Calculated properties

Q: What does r2SCAN+rVV10 give for intermetallic MgIn₁₂Bi₆ (space group R-3m)?
A: The Vzz at the Mg nucleus is 1.47 ×10²¹ V/m², the (Vxx − Vyy)/Vzz at the Mg site is 0.00, the size of the Mg NMR quadrupolar coupling CQ is 7.08 MHz, the highest ν_NQR(Mg) is 2.12 MHz, the Vzz at the Bi nucleus is -37.0 ×10²¹ V/m² and the (Vxx − Vyy)/Vzz at the Bi site is 0.32.

Q: What does revPBE0 give for MnRe₃Ga₄Si₄ (manganese rhenium gallium silicide) (space group I4mm)?
A: The computed minimum direct band gap is 1.903 eV.

Q: What does r²SCAN give for Sr6Ca7 (space group R-3m)?
A: The plasma frequency is 1.20 eV, the square root of the mean-square Fermi velocity is 2.27 ×10⁵ m/s, the ρλ is 85.9 ×10⁻¹⁶ Ω m², the lowest free-carrier plasma energy is 1.08 eV, the maximum Drude plasma frequency is 1.26 eV and the resistivity–mean free path product along the best axis is 81.6 ×10⁻¹⁶ Ω m².

Q: What does r2SCAN+U+rVV10 give for RbScVCl6 (space group P-31c)?
A: The mean energy of the filled chlorine 3p states measured from the valence band edge is -3.59 eV.

Q: What does r2SCAN+U give for ZnV₃O₈ (zinc vanadium oxide) (space group P2₁/m)?
A: The ΔEf is -2.24 eV per atom.

Q: What does r²SCAN give for Y₃IrAl₃SnSi (space group P-6)?
A: The ε″ (interband, 0.5 eV) is 13, the ε″ (interband, 0.75 eV) is 6.6, the ε″ (interband, 1 eV) is 11, the ε″ (interband, 1.25 eV) is 16, the ε″ (interband, 1.5 eV) is 17 and the ε″ (interband, 2 eV) is 19.

Task: estimate the HSE06+SOC result for Ag₂HgSiTe₂Se₂ (space group C2).
Answer: undoped Seebeck coefficient α at 600 K (scattering rate ∝ DOS) -731 uV/K and undoped Seebeck coefficient α at 900 K (scattering rate ∝ DOS) -490 uV/K

Q: What does HSE give for Na4AuHCl2 (space group P2/m)?
A: The lowest optical-branch frequency at the BZ center (negative for an imaginary mode) is -61.68 1/cm.

Q: What does r²SCAN give for intermetallic HfZr₅ (space group P6/mmm)?
A: The C11 is 179 GPa, the C12 is 68.5 GPa, the C13 is 47.0 GPa, the C33 is 223 GPa and the C44 is 44.6 GPa.

Q: What does r²SCAN give for KLuS2 (space group R-3m) (on the lattice of KInS2)?
A: The lowest optical-branch frequency at the BZ center (negative for an imaginary mode) is 113.3 1/cm.

Q: What does r²SCAN give for A15 Ti3Hg (space group Pm-3n)?
A: The small-sphere absorption in water over the 400–700 nm range is 18 μm²/μm³ and the small-sphere absorption in water over the 700–1350 nm range is 3.4 μm²/μm³.

Task: estimate the r2SCAN+rVV10 with HSE06 band edges result for P63/mmc MoS2(0001) on P42/mnm MgF2(101).
Answer: VBM of MoS₂ relative to MgF₂ 4.94 eV and CBM of MoS₂ relative to MgF₂ -3.24 eV

Q: What does r²SCAN give for Cs2LaF6 (space group P-62m)?
A: The ΔEf is -3.28 eV per atom.

Q: What does r²SCAN give for intermetallic Ru₄AgGa₅ (space group P4/mmm)?
A: The ħω_p (intraband, unscreened) is 5.30 eV, the unscreened plasma energy (minimum over polarisation directions) is 3.42 eV, the ħω of the lowest plasmon is 19.25 eV, the αs (opaque sample) is 44 %, the luminous transmittance T_lum for a 10 nm thin film is 34 % and the spectral width of the hyperbolic regime is 0.00 eV.

Task: estimate the r²SCAN result for NbMo2 (space group P4/nmm).
Answer: average volume per atom 16.4 Å³ per atom

Task: estimate the r²SCAN result for Hf2Ir3Zn2 (space group C2/m).
Answer: ħω_p (intraband, unscreened) 3.89 eV, unscreened plasma energy (minimum over polarisation directions) 3.73 eV, ħω of the lowest plasmon 14.01 eV, αs (opaque sample) 49 %, luminous transmittance T_lum for a 10 nm thin film 22 % and spectral width of the hyperbolic regime 0.00 eV

Q: What does r2SCAN+rVV10 give for Ba4SbAsO (space group I4mm)?
A: The shear modulus of elasticity is 20.5 GPa, the modulus of elasticity in tension is 52.3 GPa, the Poisson's ratio ν is 0.28, the ρ_calc is 5.24 g/cm^3, the bulk modulus is 39.0 GPa and the A^U is 0.08.

Q: What does r2SCAN+U+rVV10 give for Co₂ClF₃ (space group C2/m)?
A: The ρ_calc is 3.91 g/cm^3 and the formation energy ΔEcp relative to the most competing phases is 48 meV per atom.

Q: What does r2SCAN+rVV10 give for MnInGaS₄ (manganese indium gallium sulfide) (space group R3m) (at T = 300 K) (remark: metallic, and in good metals electrons carry most of the heat; the lattice part leaves out scattering by electrons, so may be too high)?
A: The lattice thermal conductivity along the a axis is 6.3 W/mK, the lattice thermal conductivity along [010] is 6.3 W/mK and the LTC along the c-axis is 1.5 W/mK.

Q: What does PBEsol+DMFT at 600 K with a fixed double counting, paramagnetic give for NiPd2Au (space group P4/mmm) (double counting: fixed, kelvin: 600)?
A: The paramagnetic DMFT band gap is 0.0 eV, the maximum persistent local moment μ_loc (one Cartesian component, paramagnetic DMFT) is 0.70 μB and the max. local √⟨m_z²⟩ (DMFT) is 1.07 μB.

Q: What does r²SCAN give for MgSiO₃ (space group Pbca)?
A: The net spin moment is 0.00 μB per atom.

Q: What does HSE give for Mg₂BiSbO₆ (space group R-3)?
A: The computed energy band gap is 4.05 eV.

Q: What does r²SCAN give for PtCu (space group P-6m2)?
A: The ΔEf is -0.16 eV per atom.

Q: What does r2SCAN+rVV10 give for TlSe-type TlInTe₂?
A: The effective mass of electrons in the (001) plane is 0.24 m_e and the electron effective mass along the c axis is 0.15 m_e.